Simulation summary

Task: estimate the HSE06 result for an Ag₃Ga₂(0001) slab in R3̄ (film thickness 10.7 Å) (remark: doubtful: it includes the strain energy of another functional's geometry).
Answer: surface energy 0.58 J/m²

Q: What does r²SCAN give for the (110) surface plane of bismuth oxysulphide (Bi₂O₂S) in Pnnm (remark: perhaps lowered by a distortion)?
A: The surface energy is 0.56 J/m².

Task: estimate the r²SCAN result for a PSr(101̄1) slab in P6̄2m (remark: may be polar).
Answer: surface energy 0.82 J/m²

Q: What does r²SCAN give for a LaN₃O₃SrTa₂(011̄5) slab in R32?
A: The surface energy is 1.41 J/m².

Task: estimate the r²SCAN result for the (111) surface of Y3HgS in Pnma.
Answer: surface energy 1.12 J/m²

Q: What does r²SCAN give for the (101) surface of Co2Ni3Cu in P4/mmm (ending in CoNi over NiCu)?
A: The surface energy is 2.40 J/m².

Task: estimate the PBEsol result for a C54-titanium disilicide(131) slab.
Answer: surface energy 2.00 J/m²

Task: estimate the r²SCAN result for an In₂Te₃Zr(010) slab in C2/m (film thickness 6.4 Å).
Answer: surface energy 0.55 J/m²

Task: estimate the r²SCAN result for the (10-10) surface of CoPd in P-3m1 (4.6 Å film).
Answer: surface energy 1.87 J/m²

Task: estimate the r²SCAN result for a Ge₃Zr₅(112̄2) slab in P6₃/mcm.
Answer: surface energy 1.80 J/m²

Task: estimate the r²SCAN result for an Ag₂₄BrF₇S₈(31̄2̄1) slab in R3 (remark: perhaps lowered by a distortion).
Answer: surface energy 0.30 J/m²

Q: What does SCAN+rVV10 give for an ordered In₀.₅Al₀.₅As₀.₅Sb₀.₅(110) slab in Pmn2₁ (film thickness 11.2 Å) (remark: doubtful: it includes the strain energy of another functional's geometry)?
A: The surface energy is 0.61 J/m².

Task: estimate the r²SCAN result for an Al₄CaRhSi₂(102) slab in P4/mmm.
Answer: surface energy 1.01 J/m²

Task: estimate the r²SCAN+rVV10 result for an ordered In₀.₅Ga₀.₅S(101) slab in Pnma.
Answer: surface energy 0.59 J/m²

Q: What does r²SCAN give for a Ba₄Ge₂LiN₅O(011̄) slab in P1?
A: The surface energy is 0.55 J/m².

Q: What does r²SCAN give for a B₂Nb₃(221) slab in P4/mbm?
A: The surface energy is 3.23 J/m².

Task: estimate the r²SCAN+U result for the (11-26) surface of MgFeTi(PO4)3 in R3c (remark: perhaps lowered by a distortion).
Answer: surface energy 0.82 J/m²

Q: What does r²SCAN give for a BN₂V(101̄1) slab in R3m (remark: may be polar)?
A: The surface energy is 1.71 J/m².

Task: estimate the r²SCAN result for the (010) surface of TaO2 in P21/c.
Answer: surface energy 1.33 J/m²

Q: What does r²SCAN give for the (100) surface of V6IrSi in P-4m2?
A: The surface energy is 2.86 J/m².

Task: estimate the r²SCAN result for the (120) surface plane of silver tantalate (AgTaO₃) in Pnma (remark: perhaps lowered by a distortion).
Answer: surface energy 0.92 J/m²

Q: What does PET-OMat-S (machine-learned potential) give for a B2 AgSc(110) slab in Pm3̄m (film thickness 14.4 Å)?
A: The surface energy is 1.02 J/m².

Q: What does r²SCAN+rVV10 give for the (121) surface of La2ReO5 in I4/m?
A: The surface energy is 1.23 J/m².

Task: estimate the r²SCAN+rVV10 result for a La₃S₁₂Sb₄Sn(101̄) slab in P1 (remark: may be polar).
Answer: surface energy 0.44 J/m²

Q: What does r²SCAN give for the (10-11) surface of Ba3As2P in P-62m?
A: The surface energy is 0.61 J/m².

Q: What does PBEsol give for the (101̄1) surface plane of gold (Au) (film thickness 12.1 Å)?
A: The surface energy is 1.01 J/m².
When Au (Fm-3m) is measured, the mean surface energy is 1.41 J/m² (at melting point, in vacuum, zero creep).

Task: estimate the r²SCAN result for a CdCuGaS₃(010) slab in Cm (film thickness 7.7 Å).
Answer: surface energy 0.44 J/m²

Task: estimate the r²SCAN+U result for the (1-20) surface of Ti8O15 in P-1 (ending in half a plane of O over O, O, half a plane of O and 2 O).
Answer: surface energy 0.89 J/m²

Task: estimate the r²SCAN result for an Al₂CaZn₁₀(110) slab in Fmmm.
Answer: surface energy 0.92 J/m²

Task: estimate the r²SCAN result for an Al₆BFe₁₀(112̄1) slab in P3̄1m.
Answer: surface energy 1.98 J/m²

Task: estimate the r²SCAN+rVV10 result for the (001) surface of In6S7 in P21/m.
Answer: surface energy 0.39 J/m²

Q: What does r²SCAN+rVV10 give for a C₃Nb₄Sn₂(0001) slab in P3̄m1?
A: The surface energy is 0.48 J/m².